First-principles data

We ran r²SCAN+rVV10 on orthorhombic BiSnNi3 in No. 62 and found that its unit cell volume is 310.4 Å³, its number of formula units Z is 4 and its volume per atom is 15.52 Å³.
When alpha-Zr in P63/mmc is calculated with PET-OMAD-S (machine-learned potential), the conventional cell volume (2 atoms) is 44.92 Å³.
When ZrIrSi in P21/m is calculated with PBEsol, the volume of the unit cell (18 atoms) is 284.1 Å³.
When rhombohedral In2PCl in No. 166 is calculated with PBEsol, the unit-cell volume (hexagonal axes, Z = 3) is 288.6 Å³.
When orthorhombic GaAl2Ag3Au3Y3 in No. 44 is calculated with MS-PBEl, the unit cell volume is 469.7 Å³ and the number of formula units Z is 2.
We ran rVV10 on cubic ZrO2 in No. 225 and found that its conventional cell volume is 136.4 Å³, its number of atoms in the cell is 12 and its volume per atom is 11.37 Å³.
When monoclinic Cd2Ge2AsP3 in No. 5 is calculated with LDA, the unit cell volume (16 atoms) is 358.9 Å³ and the volume per atom is 22.43 Å³.
We ran PBEsol on monoclinic Ag2Ni4Mg5Li7 in No. 8 and found that its cell volume V (36 atoms) is 533.2 Å³.
When tetragonal CuGeOS in No. 129 is calculated with r²SCAN+rVV10, the volume of the conventional unit cell (Z = 2) is 141.8 Å³ and the volume per atom is 17.72 Å³.
When AlB2-type MnB2 is calculated with r2SCAN, the cell volume V is 23.61 Å³, the number of atoms in the cell is 3 and the volume per atom is 7.870 Å³.
We ran PET-OMat-S (machine-learned potential) on B11 AuTi and found that its unit-cell volume is 68.50 Å³, its number of formula units Z is 2 and its volume per atom is 17.13 Å³.
When tetragonal SnCu2LaGe in No. 107 is calculated with AM05, the cell volume (Z = 2) is 193.2 Å³ and the volume per atom is 19.32 Å³.